{"formula": "Bi₃Ni₂MnO₃(PO₄)₃", "sg": "P-1, triclinic", "xc": "r2SCAN+U", "volume of the conventional unit cell (48 atoms) [Å³]": 604.8}
{"formula": "La5YMo2O12", "sg": "P1", "xc": "HISS", "remark": "not the ground state", "cell volume [Å³]": 317.4, "number of formula units Z": 1, "volume per atom [Å³]": 15.87}
{"formula": "Zr3Ti2Mn3", "sg": "P6mm", "xc": "DFT-r2SCAN", "unit cell volume [Å³]": 427.7, "number of formula units Z": 3}
{"formula": "ScRhCu2", "sg": "P4mm", "xc": "DFT-r2SCAN", "volume of the conventional unit cell (Z = 2) [Å³]": 114.1}
{"formula": "Sc₂Al₃SiGe", "sg": "Cm, monoclinic", "xc": "DFT-PBEsol", "cell volume [Å³]": 238.1, "number of formula units Z": 2, "volume per atom [Å³]": 17.01}
{"formula": "NaNCO", "sg": "R3m, rhombohedral", "xc": "DFT-PBEsol", "unit cell volume (hexagonal axes, Z = 3) [Å³]": 169.6}
{"formula": "B₂PAs", "sg": "I-42d, tetragonal", "xc": "r2SCAN+D3(BJ)", "unit cell volume (Z = 4) [Å³]": 199.5, "volume per atom [Å³]": 12.47}
{"formula": "CsAg₅Te₃", "sg": "P4₂/mnm, tetragonal", "xc": "BEEF-vdW", "unit cell volume [Å³]": 1073, "number of atoms in the cell": 36, "volume per atom [Å³]": 29.80}